Simulation summary

r2SCAN meta-GGA run on V3Te4 in C2/m, (110) surface, ending in Te over V and Te finished: vertical relaxation of surface tellurium (negative towards the centre of the slab) = 0.09 angstrom
r2SCAN meta-GGA run on MgTiN2 in I41/amd, (101) surface, ending in MgN over TiN finished: vertical relaxation of surface nitrogen (negative towards the centre of the slab) = -0.04 angstrom, vertical relaxation of surface magnesium (negative towards the centre of the slab) = -0.03 angstrom
r2SCAN meta-GGA run on Zr2CO in C2/c, (24-1) surface, ending in Zr2CO over Zr2CO finished: vertical relaxation of surface oxygen (negative towards the centre of the slab) = 0.03 angstrom, vertical relaxation of surface carbon (negative towards the centre of the slab) = 0.08 angstrom
r2SCAN meta-GGA run on (001)-oriented Ba2Cu3O4Cl2 surface in I4/mmm, no. 139, outermost layer a half-occupied layer of Cl, subsurface Ba finished: vertical relaxation of surface chlorine (negative towards the centre of the slab) = -0.36 angstrom
r2SCAN meta-GGA run on (0001)-oriented LiErSe2 surface in R-3m, no. 166, outermost layer a half-occupied layer of Li, subsurface Se finished: vertical relaxation of surface lithium (negative towards the centre of the slab) = -0.68 angstrom
r2SCAN meta-GGA run on Fe2AlB2 in Cmmm, (111) surface, ending in B over Fe finished: vertical relaxation of surface boron (negative towards the centre of the slab) = -0.06 angstrom
r2SCAN+rVV10 run on (10-10)-oriented BaMg2Bi2 surface in P-3m1, no. 164, outermost layer a half-occupied layer of Ba, subsurface MgBi finished: vertical relaxation of surface barium (negative towards the centre of the slab) = -0.19 angstrom
r2SCAN meta-GGA run on (20-1)-oriented Mg2ZrO4 surface in C2/m, no. 12, outermost layer O, subsurface Mg finished: vertical relaxation of surface oxygen (negative towards the centre of the slab) = -0.06 angstrom
r2SCAN meta-GGA run on (10-14)-oriented La2OSeF2 surface in R-3m, no. 166, outermost layer F, subsurface La finished: vertical relaxation of surface fluorine (negative towards the centre of the slab) = 0.05 angstrom
r2SCAN meta-GGA run on (101)-oriented Si2BP surface in I-42d, no. 122, outermost layer a half-occupied layer of Si, subsurface P finished: vertical relaxation of surface silicon (negative towards the centre of the slab) = -0.67 angstrom
r2SCAN meta-GGA run on (0001)-oriented omega-phase titanium surface, outermost layer a half-occupied layer of Ti, subsurface 2 Ti finished: vertical relaxation of surface titanium (negative towards the centre of the slab) = -0.23 angstrom
r2SCAN meta-GGA run on LaAuAl in Pnma, (100) surface, ending in Au over Al finished: vertical relaxation of surface gold (negative towards the centre of the slab) = -0.35 angstrom
r2SCAN meta-GGA run on (110)-oriented Mg4P6ON12 surface in I-43m, no. 217, outermost layer a half-occupied layer of P, subsurface 2 N finished: vertical relaxation of surface phosphorus (negative towards the centre of the slab) = -0.43 angstrom
r2SCAN meta-GGA run on ScInS2 in R-3m, (10-110) surface, ending in S over ScIn finished: vertical relaxation of surface sulfur (negative towards the centre of the slab) = -0.10 angstrom
r2SCAN meta-GGA run on (10-4)-oriented Pd7Se2 surface in P21/c, no. 14, outermost layer Se, subsurface 2 Pd finished: vertical relaxation of surface selenium (negative towards the centre of the slab) = 0.45 angstrom
r2SCAN meta-GGA run on La3Os in Pnma, (001) surface, ending in Os over La finished: vertical relaxation of surface osmium (negative towards the centre of the slab) = -0.59 angstrom
r2SCAN meta-GGA run on (131)-oriented Fe5B6 surface in Cmmm, no. 65, outermost layer B, subsurface Fe2B2 finished: vertical relaxation of surface boron (negative towards the centre of the slab) = 0.00 angstrom
r2SCAN meta-GGA run on (111)-oriented Hf3TaN surface in Pm-3m, no. 221, outermost layer a half-occupied layer of N, subsurface Hf3Ta finished: vertical relaxation of surface nitrogen (negative towards the centre of the slab) = -0.42 angstrom
r2SCAN meta-GGA run on (10-12)-oriented CaZn2As2 surface in P-3m1, no. 164, outermost layer a half-occupied layer of Ca, subsurface Zn finished: vertical relaxation of surface calcium (negative towards the centre of the slab) = -0.19 angstrom
r2SCAN meta-GGA run on (111)-oriented Ba2NiReO6 surface in Fm-3m, no. 225, outermost layer a half-occupied layer of Ni, subsurface BaO3 finished: vertical relaxation of surface nickel (negative towards the centre of the slab) = -0.73 angstrom
r2SCAN+U run on (021)-oriented Ni3Se4O10Cl2 surface in C2/m, no. 12, outermost layer O (out of SeO), subsurface Se (out of SeO) and NiO2Cl finished: vertical relaxation of surface oxygen (negative towards the centre of the slab) = -0.12 angstrom
r2SCAN meta-GGA run on (100)-oriented ScFe4Si2 surface in Pnnm, no. 58, outermost layer a half-occupied layer of Sc, subsurface Fe finished: vertical relaxation of surface scandium (negative towards the centre of the slab) = -0.28 angstrom
r2SCAN meta-GGA run on (100)-oriented BaCoOS surface in Cmcm, no. 63, outermost layer BaCoOS, subsurface BaCoOS finished: vertical relaxation of surface cobalt (negative towards the centre of the slab) = -0.37 angstrom, vertical relaxation of surface barium (negative towards the centre of the slab) = -0.09 angstrom, vertical relaxation of surface sulfur (negative towards the centre of the slab) = 0.12 angstrom, vertical relaxation of surface oxygen (negative towards the centre of the slab) = -0.19 angstrom
r2SCAN meta-GGA run on (010)-oriented ThCo surface in Cmcm, no. 63, outermost layer Th, subsurface Co finished: vertical relaxation of surface thorium (negative towards the centre of the slab) = -0.01 angstrom
r2SCAN meta-GGA run on (101)-oriented CaCu2Si2 surface in I4/mmm, no. 139, outermost layer a half-occupied layer of Ca, subsurface Cu finished: vertical relaxation of surface calcium (negative towards the centre of the slab) = -0.19 angstrom
r2SCAN meta-GGA run on (010)-oriented CuHg2InS4 surface in Pmn21, no. 31, outermost layer 2 Hg, subsurface 2 S finished: vertical relaxation of surface mercury (negative towards the centre of the slab) = -0.60 angstrom
r2SCAN meta-GGA run on BaC4O4 in I4/mcm, (112) surface, ending in O over CO2 finished: vertical relaxation of surface oxygen (negative towards the centre of the slab) = 0.01 angstrom
r2SCAN meta-GGA run on berthierite (FeSb2S4), (102) facet, outermost layer Sb, subsurface S finished: vertical relaxation of surface antimony (negative towards the centre of the slab) = -0.06 angstrom
r2SCAN meta-GGA run on (10-11)-oriented Sc8CO3N3 surface in R-3m, no. 166, outermost layer a half-occupied layer of O2N, subsurface 4 Sc finished: vertical relaxation of surface nitrogen (negative towards the centre of the slab) = -0.28 angstrom, vertical relaxation of surface oxygen (negative towards the centre of the slab) = -0.35 angstrom
r2SCAN meta-GGA run on (10-1)-oriented CaP4O11 surface in P21/c, no. 14, outermost layer a half-occupied layer of O, subsurface a half-occupied layer of O and PO finished: vertical relaxation of surface oxygen (negative towards the centre of the slab) = 0.04 angstrom
r2SCAN meta-GGA run on LiSr3RuO6 in R-3c, (10-11) surface, ending in half a plane of LiSr over O finished: vertical relaxation of surface strontium (negative towards the centre of the slab) = -0.03 angstrom, vertical relaxation of surface lithium (negative towards the centre of the slab) = -0.41 angstrom
r2SCAN meta-GGA run on (110)-oriented CrB-type strontium monogermanide surface, outermost layer Sr, subsurface Ge finished: vertical relaxation of surface strontium (negative towards the centre of the slab) = -0.08 angstrom